Computed values

- Sn5PtSe4 [I4/mmm]: r2SCAN+rVV10 volume of the unit cell 496.0 Å³, number of formula units Z 2
- CoH (cobalt monohydride) [Fm-3m]: r2SCAN meta-GGA volume of the unit cell 50.04 Å³, number of formula units Z 4
- ZnAuLaSb2 [P3m1]: HSE06 hybrid DFT volume of the conventional unit cell (Z = 1) 139.6 Å³
- MgGeP2 [P41212]: r2SCAN meta-GGA unit cell volume 368.6 Å³, number of atoms in the cell 16
- V2NbTa4 [Cmmm]: r2SCAN meta-GGA unit cell volume (Z = 2) 236.4 Å³, volume per atom 16.89 Å³
- wurtzite CdTe [P63mc]: DFT (PBE) volume of the unit cell 145.8 Å³, number of atoms in the cell 4
- Zn3MgCd4O8 [P1]: r2SCAN meta-GGA volume of the conventional unit cell 223.1 Å³, number of formula units Z 1
- vanadium aluminum carbide MAX phase [P63/mmc]: BEEF-vdW volume of the unit cell 96.00 Å³, number of atoms in the cell 8, volume per atom 12.00 Å³
- Cu2PbGeCl6 [R-3]: r2SCAN meta-GGA cell volume (hexagonal axes) 767.1 Å³, number of atoms in the cell 30
- ordered HgSe0.5Te0.5 [I-42m]: r2SCAN meta-GGA unit-cell volume (32 atoms) 1040 Å³
- Ir2MgPa2 [P4/mbm]: r2SCAN meta-GGA volume of the conventional unit cell 210.7 Å³, number of atoms in the cell 10, volume per atom 21.07 Å³
- CdZn2Te3 [P3m1]: Stillinger-Weber (force field) unit cell volume (6 atoms) 180.8 Å³, volume per atom 30.13 Å³
- Ge2Sb2Se5 [Cm]: PET-OMat-S (machine-learned potential) volume of the conventional unit cell 490.1 Å³, number of atoms in the cell 18
- ordered In0.5Ga0.5S [P-3m1]: PBE+D3 volume of the conventional unit cell 195.1 Å³, number of atoms in the cell 8
- AlZn11Hf [C2/m]: r2SCAN meta-GGA conventional cell volume (Z = 2) 380.6 Å³
- VInCs4P4 [I222]: DFT (PBE) conventional cell volume (20 atoms) 720.1 Å³